| Compound | Space group | Theory | Result |
|---|---|---|---|
| H-phase Ti$_2$AlC | - | r2SCANh | volume of the unit cell 110.2 Å³; number of formula units Z 2 |
| Ti2ZrSnS8 | Cm | DFT (LDA) | volume of the unit cell (24 atoms) 472.6 Å³; volume per atom 19.69 Å³ |
| B2 RhAl | Pm-3m | DFT-PBE | volume of the unit cell 27.26 Å³; number of formula units Z 1 |
| Mg$_2$SnCdSe$_4$ | P4/mmm, no. 123 | DFT-PBEsol | volume of the unit cell (Z = 1) 180.4 Å³; volume per atom 22.55 Å³ |
| Tl3AgMn2Cl9 | P-3m1 | r2SCAN+U+rVV10 | volume of the unit cell 373.6 Å³; number of atoms in the cell 15; volume per atom 24.91 Å³ |
| Fe$_{13}$Ti$_7$O$_{30}$ | P1, no. 1 | r2SCAN+U | volume of the unit cell (50 atoms) 522.5 Å³ |
| Cu$_3$AlP$_2$ | R3m, no. 160 | r2SCAN+rVV10 | volume of the unit cell (hexagonal axes, Z = 3) 287.3 Å³ |
| PbMnTeI$_2$ | P3m1, no. 156 | r2SCAN+rVV10 | volume of the unit cell (Z = 1) 170.7 Å³ |